Simulation summary

intermetallic RuNiCu2 [P4/mmm] by LAK (remark: another spin order may be lower) → total magnetic moment per formula unit 2.91 μB
La4O4Se3 [Amm2] by r²SCAN → total magnetic moment per formula unit 0.00 μB
Na3YbF7 (sodium ytterbium fluoride) [Cm] by r²SCAN → total magnetic moment per formula unit 2.00 μB
intermetallic MnPd4In5 [P4/mmm] by PBEsol (remark: another spin order may be lower) → total magnetic moment per formula unit 3.12 μB
BN3Ti6 [P2_1/m] by r²SCAN (remark: the magnetic order is undecided) → total magnetic moment per formula unit 0.31 μB
ZrMoC2 (zirconium molybdenum carbide) [R-3m] by r²SCAN → total magnetic moment per formula unit 0.00 μB
intermetallic Mo3Co [Pm-3n] by MS1 → total magnetic moment per formula unit 1.97 μB
Ni8N (nickel nitride) [Fm-3m] by r²SCAN → total magnetic moment per formula unit 3.58 μB
intermetallic Rb3Cd7 [Cmmm] by r²SCAN → total magnetic moment per formula unit 0.00 μB
GdCo9Ge2 (gadolinium cobalt germanide) [I4_1/amd] by PBE+U (remark: another spin order may be lower) → total magnetic moment per formula unit 2.99 μB
IrBe3 [Pm-3n] by PBE → total magnetic moment per formula unit 0.00 μB
Cu2HgSnSe4 (copper mercury tin selenide) [P-4m2] by r2SCAN+rVV10 → total magnetic moment per formula unit 0.00 μB
intermetallic Ti2Mo3Al5 [R-3m] by r²SCAN → total magnetic moment per formula unit 0.00 μB
akimotoite (MgSiO3) [R-3] by r2SCAN0 → total magnetic moment per formula unit 0.00 μB
HgMn3Se2Te2 [P3m1] by HSE12 (remark: not the ground state) → total magnetic moment per formula unit 15.00 μB
B2C2Lu [Pbam] by r²SCAN → total magnetic moment per formula unit 0.00 μB
Ho2CuSb4 [Amm2] by r2SCAN+rVV10 (remark: 4f moments left out) → total magnetic moment per formula unit 0.00 μB
MnTi2O5 (manganese titanium oxide) [Cmcm] by PBE → total magnetic moment per formula unit 0.00 μB
Cs2FeGeTe4 [I-42m] by r2SCAN+rVV10 (remark: another spin order may be lower) → total magnetic moment per formula unit 4.0 μB
RbCe2Cl6 (rubidium cerium chloride) [C2/c] by r2SCAN+U → total magnetic moment per formula unit 3.00 μB
KMg4As3 [P4/mmm] by r²SCAN → total magnetic moment per formula unit 0.00 μB
intermetallic MnAl [Pm-3m] by MS2 (remark: another spin order may be lower) → total magnetic moment per formula unit 1.92 μB
Sb2SiV4 [I4/mcm] by r²SCAN → total magnetic moment per formula unit 0.00 μB
KNi4As3 (potassium nickel arsenide) [P4/mmm] by PBEsol → total magnetic moment per formula unit 0.00 μB
intermetallic Sc4Zr2Ti3Al19 [Pmmm] by r²SCAN → total magnetic moment per formula unit 0.00 μB
LiCaP (lithium calcium phosphide) [F-43m] by r²SCAN → total magnetic moment per formula unit 0.00 μB
FeTe2 (iron telluride) [Pa-3] by r2SCAN+rVV10 → total magnetic moment per formula unit 0.00 μB
SmTiO2N [Pmc21] by r²SCAN (remark: 4f moments left out) → total magnetic moment per formula unit 0.00 μB
Rb3V5O14 (rubidium vanadium oxide) [P31m] by r2SCANh → total magnetic moment per formula unit 0.00 μB
Tc2OsN (technetium osmium nitride) [P-6m2] by r²SCAN → total magnetic moment per formula unit 0.00 μB
CrNbS5 (chromium niobium sulfide) [P2_1/m] by r2SCAN+rVV10 → total magnetic moment per formula unit 2.67 μB
AsF6Rb [R-3] by PBE → total magnetic moment per formula unit 0.00 μB